With r2SCAN, we obtain for AlFO4Sr3 (I4/mcm) a cell volume V of 511.1 Å³ and a number of formula units Z of 4. Calculations on intermetallic Pd3In (Fmmm) with vdW-DF3-opt2 yield a cell volume V (16 atoms) of 256.2 Å³ and a volume per atom of 16.01 Å³. Calculations on intermetallic Au2CuSn (Fm-3m) with WC yield a cell volume of 277.4 Å³, a number of formula units Z of 4 and a volume per atom of 17.34 Å³. Calculations on titanium tin selenide (TiSn2Se6) (C2/m) with r2SCAN+D3(BJ) yield a conventional cell volume of 452.2 Å³ and a number of atoms in the cell of 18. With PBEsol, we obtain for iron nickel boride (FeNiB) (Ima2) a volume of the conventional unit cell of 103.5 Å³, a number of atoms in the cell of 12 and a volume per atom of 8.626 Å³. With PBEsol, we obtain for tantalum niobium sulfide (TaNbS8) (P422) a conventional cell volume of 182.5 Å³, a number of atoms in the cell of 10 and a volume per atom of 18.25 Å³. With r2SCAN+rVV10, we obtain for Al2Ge2O8Pb (P-3) a cell volume V of 190.2 Å³, a number of formula units Z of 1 and a volume per atom of 14.63 Å³. Calculations on WVO4 (Imm2) with PBEsol yield a unit cell volume (12 atoms) of 206.3 Å³ and a volume per atom of 17.19 Å³. Calculations on Cd2InN4P (Pmn2_1) with r2SCAN yield a unit-cell volume of 214.4 Å³ and a number of atoms in the cell of 16. Calculations on AsGa5P3Sb (R3m) with PBEsol yield a unit-cell volume (hexagonal axes) of 665.6 Å³ and a number of formula units Z of 3. Calculations on titanium manganese antimonide (TiMnSb2) (P-3m1) with PBE yield a unit-cell volume of 84.92 Å³ and a number of atoms in the cell of 4. With GAM, we obtain for scandium titanium phosphide (ScTiP) (P4/nmm) a unit-cell volume of 96.63 Å³, a number of atoms in the cell of 6 and a volume per atom of 16.10 Å³. With r2SCAN+rVV10, we obtain for NaBaLaCl6 (P-31c) a unit cell volume (18 atoms) of 577.8 Å³. Calculations on intermetallic AcMgIn2 (Pnma) with r2SCAN yield a cell volume V of 479.8 Å³ and a number of atoms in the cell of 16. Calculations on CdS (R3m) with r2SCAN yield a unit-cell volume (hexagonal axes, Z = 15) of 763.9 Å³ and a volume per atom of 25.46 Å³. Calculations on intermetallic Li5AgCu4 (Cmmm) with r2SCAN yield a conventional cell volume of 274.6 Å³ and a number of formula units Z of 2. With r2SCAN+rVV10, we obtain for AlSbO4 (Cmmm) a unit cell volume (12 atoms) of 121.8 Å³. Calculations on zinc lead tin oxide (ZnPbSn2O6) (Cm) with PBE yield a cell volume (Z = 2) of 338.1 Å³. Calculations on Lu2Ir3Ge (P63/mmc) with r2SCAN yield a cell volume V of 206.2 Å³ and a number of formula units Z of 2. Calculations on GeSi8C (R3m) with r2SCAN+SOC yield a unit-cell volume (hexagonal axes, Z = 3) of 552.8 Å³. Calculations on sodium beryllium antimonide (NaBeSb) (P6_3/mmc) with PBEsol yield a unit cell volume of 135.9 Å³, a number of atoms in the cell of 6 and a volume per atom of 22.64 Å³. Calculations on lead tin mercury telluride (Pb2SnHgTe4) (P2/m) with MACE-MPA-0 (machine-learned potential) yield a unit cell volume of 264.2 Å³ and a number of formula units Z of 1. Calculations on intermetallic NiBe3 (Pm-3m) with PET-OMat-S (machine-learned potential) yield a conventional cell volume (Z = 1) of 33.71 Å³ and a volume per atom of 8.427 Å³. Calculations on Zn3(PO4)2 (C2/c) with HSE06 yield a unit cell volume (Z = 4) of 741.0 Å³.